Within r2SCAN, Sc3BO6 in No. 62 is found to have a unit cell volume (40 atoms) of 433.6 Å³.

CsK2BiF6 in No. 47 was studied in HSE06, where its unit cell volume (10 atoms) equals 197.4 Å³ and its volume per atom equals 19.74 Å³.

Na2Pd(NO2)4 in No. 33 was studied in r2SCAN, where its unit cell volume equals 784.8 Å³, its number of atoms in the cell equals 60 and its volume per atom equals 13.08 Å³.

Mn3Ti5O12 in No. 1 was studied in r²SCAN+U, where its unit cell volume equals 216.2 Å³ and its number of formula units Z equals 1.

ScAu5 in No. 123 was studied in r2SCAN, where its unit cell volume (6 atoms) equals 108.8 Å³ and its volume per atom equals 18.14 Å³.

Within r2SCAN, V3C2 in No. 11 is found to have a unit cell volume of 102.2 Å³, a number of formula units Z of 2 and a volume per atom of 10.22 Å³.

Within PBEsol, La2S3 in No. 167 is found to have a unit cell volume (hexagonal axes) of 856.1 Å³ and a number of atoms in the cell of 30.

SrPd2Zn3 in No. 63 was studied in r2SCAN, where its unit cell volume equals 456.5 Å³ and its number of formula units Z equals 4.

Mn2FePb in No. 216 was studied in r²SCAN+rVV10 (remark: not the ground state), where its unit cell volume (Z = 4) equals 257.8 Å³.

Within SG4, HfTaW4C4 in P2/m is found to have a unit cell volume of 119.4 Å³ and a number of atoms in the cell of 10.

CsYbS2 in No. 194 was studied in r2SCAN, where its unit cell volume equals 223.3 Å³ and its number of formula units Z equals 2.

SrRu2Ga5 in No. 71 was studied in HSE06, where its unit cell volume equals 298.5 Å³, its number of formula units Z equals 2 and its volume per atom equals 18.65 Å³.

MoSTe in R3m was studied in LDA, where its unit cell volume (hexagonal axes) equals 177.9 Å³ and its number of formula units Z equals 3.

AuSe2Br6 in P-1 was studied in r²SCAN+rVV10, where its unit cell volume (Z = 1) equals 276.2 Å³ and its volume per atom equals 30.69 Å³.

Li2Ni2O3 in No. 166 was studied in r2SCAN, where its unit cell volume (hexagonal axes, Z = 6) equals 354.9 Å³.

Within r2SCAN, HfZr2Pd4As4 in No. 6 is found to have a unit cell volume of 199.7 Å³ and a number of formula units Z of 1.

PtAu in P4/nmm was studied in r2SCAN, where its unit cell volume equals 65.41 Å³ and its number of formula units Z equals 2.

CoFe in Pm-3m was studied in EAM (force field), where its unit cell volume equals 22.75 Å³ and its number of atoms in the cell equals 2.

CuAu-ordered In0.5Ga0.5P in No. 115 was studied in rSCAN, where its unit cell volume (4 atoms) equals 91.38 Å³ and its volume per atom equals 22.84 Å³.

Bi2GaInO6 in No. 187 was studied in PBE, where its unit cell volume equals 151.2 Å³ and its number of formula units Z equals 1.

LaIn2BO6 in No. 155 was studied in PBE, where its unit cell volume (hexagonal axes, Z = 3) equals 394.9 Å³.

Within PBEsol, ZrGaTl2 in I4/mmm is found to have a unit cell volume of 170.1 Å³, a number of atoms in the cell of 8 and a volume per atom of 21.27 Å³.

Within HSE06, Ca8ZrTi7O24 in No. 87 is found to have a unit cell volume (80 atoms) of 909.6 Å³.

Within r2SCAN, Sr2CaCd3Sb4 in No. 122 is found to have a unit cell volume of 1175 Å³, a number of formula units Z of 4 and a volume per atom of 29.37 Å³.

Within r2SCAN, TiGeSi2O8 in No. 156 is found to have a unit cell volume of 234.1 Å³ and a number of formula units Z of 1.

Within r2SCAN, WRu5 in No. 189 is found to have a unit cell volume of 83.22 Å³, a number of atoms in the cell of 6 and a volume per atom of 13.87 Å³.

CuAl8 in No. 139 was studied in PET-OMat-S (machine-learned potential), where its unit cell volume equals 284.3 Å³ and its number of atoms in the cell equals 18.

BeHg6Te7 in R3 was studied in r2SCAN, where its unit cell volume (hexagonal axes, Z = 3) equals 1398 Å³.

In2BN2As in No. 156 was studied in PBEsol, where its unit cell volume equals 183.8 Å³ and its number of atoms in the cell equals 12.

MgMoN2 in P63/mmc was studied in SevenNet-0 (machine-learned potential), where its unit cell volume (8 atoms) equals 78.94 Å³.

Within PET-OMAD-S (machine-learned potential), CdHg2ZnTe4 in R3m is found to have a unit cell volume (hexagonal axes, 24 atoms) of 788.6 Å³ and a volume per atom of 32.86 Å³.

HfTiS2Se2 in No. 1 was studied in SCAN+rVV10, where its unit cell volume equals 133.5 Å³ and its number of atoms in the cell equals 6.